Computed values

[r2SCAN] CoBe12 [I4/mmm]: shear modulus = 120 GPa, Young's modulus = 277 GPa, Poisson ratio = 0.15, density = 2.67 g/cm³, hydrostatic bulk modulus = 133 GPa, universal anisotropy index = 0.28 [experiment: density = 2.493 g/cm³ (X-ray density)]
[r2SCAN] K2Zr2O5 [Pnna]: electron density of states mass = 2.6 m_e, effective density of conduction states at 300 K = 1.1e+20 per cm³, distance to the next conduction band = 0.00 eV, hole mass = 29 m_e, hole density of states mass = 28 m_e, effective density of valence states at 300 K = 3.8e+21 per cm³
[HSE06] famatinite-type Cu3SbSe4, Cu-site Mn (Mn_Cu) (site 2 of 2), 1/12 substitution: net spin moment of the cell = 4.986 μB, largest spin moment on one atom = 4.468 μB
[r2SCAN] Ca2Rh5Ga2Sn [P4/mbm]: states at the Fermi level per eV per atom of its element (Ca 3d) = 0.13, states at the Fermi level per eV per atom of its element (Rh 4d) = 0.37, states at the Fermi level per eV per atom of its element (Ga 4s) = 0.009, states at the Fermi level per eV per atom of its element (Ga 4p) = 0.19, states at the Fermi level per eV per atom of its element (Sn 5s) = 0.005, states at the Fermi level per eV per atom of its element (Sn 5p) = 0.22
[PBEsol+D3] C9H7N3OS [P-1] (remark: doubtful): hole mass (harmonic mean over directions) = 5.968 m_e
[HSE06] Li3V2O4F2 [P2_1/m]: computed least direct gap = 1.82 eV
[SevenNet-l3i5 (machine-learned potential)] HfAl2 [Cmmm]: volume = 17.8 Å³/atom
[r2SCAN] YNi2Si2 [P4/nmm]: reflectance (450 nm) = 42 %, reflectance (550 nm) = 43 %, reflectance (633 nm) = 51 %, reflectance (650 nm) = 52 %
[BLYP] K2Pb2Se3 [C2/m]: electron effective mass = 0.31 m_e
[r2SCAN+SOC] Li2GeSiS4 [Pmn2_1]: valence spin splitting = 0.00 meV, conduction spin splitting = 0.00 meV
[r2SCAN] La2RhPt3Ge4 [P-4m2]: mean Bader basin volume (La) = 20.8 Å³, mean Bader basin volume (Rh) = 19.4 Å³, mean Bader basin volume (Pt) = 22.9 Å³, mean Bader basin volume (Ge) = 15.6 Å³
[B3PW91] CaLa2HfO6 [P-6m2]: computed band gap = 2.17 eV
[r2SCAN] Hf2NiPd3Al2 [P3m1]: states at the Fermi level per eV per atom of its element (Hf 5d) = 0.85, states at the Fermi level per eV per atom of its element (Ni 3d) = 0.31, states at the Fermi level per eV per atom of its element (Pd 4d) = 0.15, states at the Fermi level per eV per atom of its element (Al 3p) = 0.70
[PET-OMat-S+D3(BJ) (machine-learned potential)] Tl2TeS4 [C2/m]: formation energy = -0.11 eV/atom
[diffusion Monte Carlo on cohesion (with LDA's fixed nodes)] Cs5Se2I [I4/mcm]: cohesive energy by diffusion Monte Carlo = 2.71 eV per atom
[HSE06] Nb2Ta [C2/m], +1.5% strain along [100], no Poisson relaxation: lowest optical phonon at the zone centre (negative if imaginary) = 134.1 cm⁻¹
[r2SCAN] V4BC2 [Cmcm]: shear modulus = 164 GPa, Young's modulus = 410 GPa, Poisson ratio = 0.25, density = 5.76 g/cm³, hydrostatic bulk modulus = 274 GPa, universal anisotropy index = 0.18
[r2SCAN+SOC] Ba5Bi2O2 [P4/mmm] (remark: The undoped crystal's own electrons and holes change the coefficient by 10 μV/K or more up to 10¹⁸ per cm³ at 300 K, up to 10¹⁹ at 600 K and up to 10¹⁹ at 900 K, and the second set's often at heavier doping and lower temperature too. Those values hang on the gap, and on giving electrons and holes the same relaxation time. r2SCAN usually makes a gap too narrow. HSE06 gives these bands a gap of 0.16 eV): undoped Seebeck coefficient (600 K) = 11 μV/K, undoped Seebeck coefficient (900 K) = 15 μV/K
[r2SCAN] Ca6RhCu2 [P2_1/c]: mean Bader charge (Ca) = 1.11 e, mean Bader charge (Rh) = -2.53 e, mean Bader charge (Cu) = -2.08 e
[r2SCAN+U] MgW4O12 [P1]: net spin moment (with spin-orbit coupling) = 0.73 μB per formula unit
[HSE06+SOC] Ba2ZnAs2 [Ibam], electrons: Seebeck coefficient at 600 K (doping 1e+18 per cm³) = -548 μV/K, Seebeck coefficient at 600 K (doping 1e+19 per cm³) = -354 μV/K, Seebeck coefficient at 600 K (doping 1e+20 per cm³) = -190 μV/K, Seebeck coefficient at 600 K (doping 1e+21 per cm³) = -98 μV/K
[PBEsol] Cd2ZnSSe2 [Cmc2_1], +2.4% strain along [100], no Poisson relaxation: electron effective mass = 0.08 m_e
[a study of an altermagnet's splitting in HSE06 (with r2SCAN's k-mesh correction)] NaRuO3 [Pnma] (remark: from a coarse k-mesh): mean altermagnetic splitting in HSE06 = 0.043 eV
[r2SCAN] Sr2ScSbO6 [C2/m]: mean Bader basin volume (Sr) = 16.1 Å³, mean Bader basin volume (Sc) = 8.1 Å³, mean Bader basin volume (Sb) = 8.6 Å³, mean Bader basin volume (O) = 13.6 Å³